{"compound": "tetragonal Ba3CrO5", "space_group": "P4/mmm, No. 123", "method": "DFT-PBEsol", "remark": "the magnetic order is undecided", "total magnetic moment [μB per formula unit]": 2.00}
{"compound": "monoclinic Mn4FeGa", "space_group": "C2/m, No. 12", "method": "DFT (r2SCAN)", "remark": "other calculations of this phase find no net moment", "magnetic moment [μB per formula unit]": 17.07}
{"compound": "CsFeMoO5", "space_group": "P3121", "method": "DFT (r2SCAN)", "magnetic moment [μB/formula unit]": 0.00}
{"compound": "Th4Pd15Zn", "space_group": "P4/mmm", "method": "BEEF-vdW", "magnetic moment [μB/formula unit]": 0.00}
{"compound": "AgMg(SeO3)2", "space_group": "C2/m", "method": "DFT (r2SCAN)", "magnetic moment per formula unit [μB]": 0.00}
{"compound": "tetragonal MnFeAs", "space_group": "P4/nmm, No. 129", "method": "DFT (r2SCAN)", "remark": "the magnetic order is undecided", "net magnetic moment [μB/formula unit]": 2.8}
{"compound": "beta-GaO(OH)", "space_group": "Pmn21", "method": "r²SCAN+rVV10", "total magnetic moment [μB/formula unit]": 0.00}
{"compound": "low-temperature 4H-SrMnO3", "method": "r²SCAN+U", "total spin moment [μB per formula unit]": 0.00}
{"compound": "rhombohedral Cu3Ge4As7", "space_group": "R3, No. 146", "method": "DFT (r2SCAN)", "M_tot [μB per formula unit]": 0.00}
{"compound": "orthorhombic FeBiI", "space_group": "Pmn21, No. 31", "method": "DFT-PBEsol", "remark": "another spin order may be lower", "net moment [μB/formula unit]": 1.65}
{"compound": "trigonal HfVS4", "space_group": "P-3m1, No. 164", "method": "HSE06+D3(BJ)", "remark": "another spin order may be lower", "magnetic moment [μB per formula unit]": 1.00}
{"compound": "trigonal Mn3FeTe4", "space_group": "P-3m1, No. 164", "method": "DFT (r2SCAN)", "total magnetic moment [μB per formula unit]": 1.00}
{"compound": "triclinic C19H11Cl2MnN3", "space_group": "P-1, No. 2", "method": "r²SCAN+rVV10", "M_tot [μB per formula unit]": 5.00}
{"compound": "trigonal Cu3Mn3AsSb2", "space_group": "P3m1, No. 156", "method": "DFT-PBEsol", "remark": "another spin order may be lower", "net moment [μB/formula unit]": 12.88}
{"compound": "hexagonal Sm3MnGaS7", "space_group": "P63, No. 173", "method": "DFT (r2SCAN)", "remark": "4f moments left out", "magnetic moment per formula unit [μB]": 0.00}
{"compound": "monoclinic CrRhTe4", "space_group": "P2/m, No. 10", "method": "r²SCAN+rVV10", "magnetic moment per formula unit [μB]": 0.00}
{"compound": "trigonal TaNbC", "space_group": "P3m1, No. 156", "method": "DFT (r2SCAN)", "total spin moment [μB/formula unit]": 0.00}
{"compound": "AgTiF6", "space_group": "P21/c", "method": "DFT (r2SCAN)", "total spin moment [μB per formula unit]": 0.00}
{"compound": "BaMn2Bi2", "space_group": "I4/mmm", "method": "SCAN", "remark": "not the ground state", "net moment per formula unit [μB]": 8.76}
{"compound": "monoclinic UB2O6", "space_group": "C2, No. 5", "method": "r²SCAN+rVV10", "net moment [μB/formula unit]": 0.00}
{"compound": "trigonal CuMoF6", "space_group": "P-3, No. 147", "method": "N12", "remark": "another spin order may be lower", "magnetic moment per formula unit [μB]": 2.33}
{"compound": "orthorhombic HoCuS2", "space_group": "Pnma, No. 62", "method": "DFT (r2SCAN)", "remark": "4f moments left out", "magnetic moment [μB/formula unit]": 0.00}
{"compound": "monoclinic V4Se4Br3Cl", "space_group": "Cm, No. 8", "method": "rVV10", "remark": "another spin order may be lower", "magnetic moment per formula unit [μB]": 8.00}
{"compound": "FeNi5", "space_group": "P-3m1", "method": "vdW-DF-C09", "remark": "another spin order may be lower", "total spin moment [μB per formula unit]": 5.71}
{"compound": "cubic Sr2CdSn", "space_group": "Fm-3m, No. 225", "method": "DFT (r2SCAN)", "total magnetic moment [μB/formula unit]": 0.00}
{"compound": "hexagonal BaAuSb", "space_group": "P-6m2, No. 187", "method": "r²SCAN+rVV10", "magnetic moment [μB/formula unit]": 0.00}
{"compound": "orthorhombic FeNiB2", "space_group": "Amm2, No. 38", "method": "DFT-PBE", "remark": "other calculations of this phase find no net moment", "magnetic moment [μB per formula unit]": 1.32}
{"compound": "monoclinic FePtPdNi", "space_group": "P2/m, No. 10", "method": "DFT-PBEsol", "remark": "another spin order may be lower", "total magnetic moment per formula unit [μB]": 4.31}
{"compound": "rhombohedral MgPoF6", "space_group": "R-3, No. 148", "method": "DFT (r2SCAN)", "net magnetic moment [μB/formula unit]": 0.00}
{"compound": "CdAuO2", "space_group": "P-1", "method": "HSEsol", "magnetic moment [μB/formula unit]": 0.00}
{"compound": "tetragonal KSr3Ta4O12", "space_group": "P4/mmm, No. 123", "method": "DFT (r2SCAN)", "magnetic moment per formula unit [μB]": 0.00}
{"compound": "CsNb3O8", "space_group": "P21/m", "method": "hybrid DFT (HSE06)", "magnetic moment per formula unit [μB]": 0.00}